DFT results

compound	space group	system	functional	remark	result
TaMoB2	P21/m	-	r²SCAN	-	V/N 10.8 Å^3/atom
Fr2LiCeCl6	Fm-3m	-	r²SCAN+U	-	local magnetic moment on Ce 0.99 μB
C14H8N6Ni2	C2/c	-	r²SCAN+rVV10	-	shortest C–H bond length 1.08 Å; shortest C–N bond length 1.16 Å; shortest Ni–C bond length 1.83 Å; shortest Ni–N bond length 2.04 Å
In0.125Al0.875N/In0.125Ga0.875N on GaN(0001)	-	-	HSE06+SOC	this method failed a lab check: barrier for holes	valence band offset ΔE_v (positive if lower in In0.125Ga0.875N) -0.597 eV
Y3NiIn5	P-62m	-	MACE-MPA-0 (machine-learned potential)	-	softest optical mode frequency at q = 0 (negative if unstable) 69.15 cm⁻¹
O5V2	Pbam	+4.5% shear strain between [010] and [001]	r²SCAN	doubtful	directional harmonic mean hole mass ⟨1/m_h*⟩⁻¹ 2.318 m₀
SrLaPt2P2	P63/mmc	-	r²SCAN	-	intraband plasma frequency 3.80 eV; root mean square (RMS) electron velocity on the Fermi surface 7.49 ×10⁵ m/s; ρλ 26.4 ×10⁻¹⁶ Ω m²; lowest plasma frequency ω_p 0.56 eV; largest intraband plasma frequency 4.63 eV; resistivity × MFP along the best axis 17.8 ×10⁻¹⁶ Ω m²
Sc5Ni2Pd	I4/mcm	-	r²SCAN	-	real dielectric function ε_1(633 nm) -2.9; imaginary dielectric function ε_2(633 nm) 15
BiNiNpO6	P-31c	-	r²SCAN+U	-	shortest Np–O bond length 2.02 Å; shortest Ni–O bond length 2.07 Å; shortest Bi–O bond length 2.36 Å
BiCuO(AsO4)	P-1	-	r²SCAN+U	-	avg. spin mag. moment per Cu (own + induced) 1 μB
Cs4F6Mn	R-3c	-	r²SCAN+U	-	m_e* 0.51 m₀
SiTe	R-3m	2D slab, 2 layers	rev-vdW-DF2	-	cleavage energy E_cl 0.36 J/m²